First-principles data

* K2Sn2Si2O7 [P-3m1], at 600 kelvin: r²SCAN median speed (heat carriers along the best direction) 2.3 km/s, median lifetime (heat carriers along the best direction) 3.3 ps
* BiInTe [Pnma], at 300 kelvin: r2SCAN+rVV10 median speed (heat carriers along the worst direction) 0.74 km/s, median lifetime (heat carriers along the worst direction) 46 ps
* LaB2O4F [Pbca], at 300 kelvin: r²SCAN median speed (heat carriers) 3.3 km/s
* RbPrTe4 [P4/nbm], at 300 kelvin: r2SCAN+rVV10 median speed (heat carriers along the best direction) 1.4 km/s, median lifetime (heat carriers along the best direction) 9.6 ps
* YInSeS [R3m], at 300 kelvin: r2SCAN+rVV10 median speed (heat carriers along the worst direction) 1.1 km/s, median lifetime (heat carriers along the worst direction) 6.7 ps
* CaY2O4 [Pnma], at 300 kelvin: r²SCAN median speed (heat carriers along the best direction) 2.3 km/s, median lifetime (heat carriers along the best direction) 1.4 ps
* benitoite-type BaSi4O9, at 300 kelvin: r²SCAN median speed (heat carriers along the best direction) 2.6 km/s, median lifetime (heat carriers along the best direction) 2.3 ps
* KPrTe4 [P4/nbm], at 300 kelvin: r2SCAN+rVV10 median speed (heat carriers along the best direction) 1.4 km/s, median lifetime (heat carriers along the best direction) 10 ps
* HgZnSe2 [Pmn21], at 300 kelvin: r2SCAN+rVV10 median speed (heat carriers along the worst direction) 0.96 km/s, median lifetime (heat carriers along the worst direction) 4.1 ps
* Sr2Cu(BO3)2 [C2/m], at 600 kelvin: r²SCAN median speed (heat carriers along the best direction) 2.4 km/s, median lifetime (heat carriers along the best direction) 0.63 ps
* Mn2Ga2Se5 [P-3m1], at 300 kelvin: r2SCAN+rVV10 median speed (heat carriers along the best direction) 1.7 km/s, median lifetime (heat carriers along the best direction) 8.9 ps
* In2Ga3As3S3 [Pmm2], at 600 kelvin: r2SCAN+rVV10 median speed (heat carriers along the best direction) 1.6 km/s, median lifetime (heat carriers along the best direction) 6.4 ps
* Ga5P3Se2S [Pmm2], at 300 kelvin: r²SCAN median speed (heat carriers along the best direction) 1.9 km/s, median lifetime (heat carriers along the best direction) 61 ps
* OsO3F2 [P21/c], at 300 kelvin: r2SCAN+rVV10 median speed (heat carriers along the worst direction) 0.93 km/s, median lifetime (heat carriers along the worst direction) 6.6 ps
* CoGeTe3 [R-3], at 300 K: r2SCAN+rVV10 median speed (heat carriers along the worst direction) 1.2 km/s, median lifetime (heat carriers along the worst direction) 100 ps
* Mo2Te3Se [P-6m2], at 300 kelvin: r2SCAN+rVV10 median speed (heat carriers along the best direction) 2.0 km/s, median lifetime (heat carriers along the best direction) 38 ps
* UB2O6 [C2/c], at 300 K: r2SCAN+rVV10 median speed (heat carriers along the best direction) 3.6 km/s
* NbSe3 [P21/m], at 300 kelvin: r2SCAN+rVV10 median speed (heat carriers along the worst direction) 1.2 km/s, median lifetime (heat carriers along the worst direction) 64 ps
* KZnP [P63/mmc], at 300 K: r²SCAN median speed (heat carriers along the worst direction) 1.2 km/s, median lifetime (heat carriers along the worst direction) 8.6 ps
* CuSeO3 [P21/c], at 600 kelvin: r2SCAN+rVV10 median speed (heat carriers along the worst direction) 1.4 km/s, median lifetime (heat carriers along the worst direction) 7.6 ps
* ZnSeO3 [P21/c], at 300 K: r²SCAN median speed (heat carriers along the best direction) 1.8 km/s, median lifetime (heat carriers along the best direction) 9.1 ps
* moganite (SiO2) [C2/c], at 300 kelvin: r²SCAN median speed (heat carriers along the worst direction) 1.9 km/s, median lifetime (heat carriers along the worst direction) 2.4 ps
* LaP5 [P21/m], at 300 kelvin: r²SCAN median speed (heat carriers along the best direction) 1.9 km/s, median lifetime (heat carriers along the best direction) 6.8 ps
* Cs2V4O9 [P42/m], at 300 kelvin: r2SCAN+U median speed (heat carriers along the best direction) 1.4 km/s, median lifetime (heat carriers along the best direction) 1.7 ps